Compound	Space group	Theory	Remark	Result
Ba4Zn2AgAl	Pmm2	r²SCAN	-	unit cell volume 287.4 Å³; number of atoms in the cell 8
TiFe	Pm-3m	r2SCANh	-	unit cell volume 28.34 Å³; number of atoms in the cell 2
Sr2AgO2Br	R-3m	SevenNet-l3i5 (machine-learned potential)	-	cell volume (hexagonal axes) 427.7 Å³; number of formula units Z 3; volume per atom 23.76 Å³
L12 Fe3Pt	-	MACE-MPA-0 (machine-learned potential)	-	unit cell volume 52.34 Å³; number of formula units Z 1; volume per atom 13.09 Å³
potassium monoferrite	Pna21	r2SCAN+U	-	conventional cell volume (Z = 4) 257.3 Å³
ordered Mo0.5W0.5S2	C2/m	PBE+D3(BJ)	-	volume of the conventional unit cell (24 atoms) 416.3 Å³; volume per atom 17.35 Å³
Pt2CuAl	Fm-3m	r²SCAN	-	volume of the conventional unit cell (Z = 4) 220.4 Å³
Ga4Sb3As	R3m	PBEsol	-	unit cell volume (hexagonal axes, 24 atoms) 651.1 Å³
ordered In0.5Ga0.5P	P3m1	PET-OMAD-S (machine-learned potential)	-	unit cell volume 91.00 Å³; number of atoms in the cell 4
dibismuth tritelluride	C2/m	vdW-DF2	-	unit-cell volume (10 atoms) 408.6 Å³
VPd	Pnma	SevenNet-l3i5 (machine-learned potential)	-	unit cell volume (Z = 8) 229.8 Å³
GeScSbSe4	I-4m2	PBE	-	volume of the conventional unit cell 354.7 Å³; number of atoms in the cell 14
Pd2In	Fd-3m	optB88-vdW	-	cell volume V (24 atoms) 441.0 Å³
Ba2TiSiO6	P-3m1	r²SCAN	-	cell volume V (Z = 1) 139.0 Å³
Hf4AlGeC2	P-6m2	LDA	-	unit-cell volume (8 atoms) 124.5 Å³
HfMoN2	Pnma	PBEsol	-	volume of the conventional unit cell 170.3 Å³; number of atoms in the cell 16
IrBe	Pm-3m	r²SCAN	-	cell volume (Z = 1) 21.58 Å³
dithallium carbonate	C2/m	SevenNet-0 (machine-learned potential)	doubtful: it relaxed to a cell whose proportions differ from the given one's by over 8%	unit-cell volume (24 atoms) 448.3 Å³; volume per atom 18.68 Å³
TiTaCAl	R3m	PET-MAD-S 1.6 (machine-learned potential)	-	cell volume (hexagonal axes, 12 atoms) 168.4 Å³; volume per atom 14.04 Å³
MoAg4	I4/m	MACE-MPA-0 (machine-learned potential)	-	unit cell volume (Z = 2) 174.6 Å³
tin monophosphide	I4mm	LDA	-	unit cell volume (Z = 2) 84.83 Å³; volume per atom 21.21 Å³
ordered Cd0.4Hg0.4Zn0.2Se	R3m	PET-MAD-S 1.6 (machine-learned potential)	-	unit-cell volume (hexagonal axes, 30 atoms) 838.8 Å³
spinel NiFe2S4	-	PET-OMat-S (machine-learned potential)	-	cell volume V 832.5 Å³; number of formula units Z 8
AgTaW2	Cmm2	PBEsol	-	cell volume 130.8 Å³; number of formula units Z 2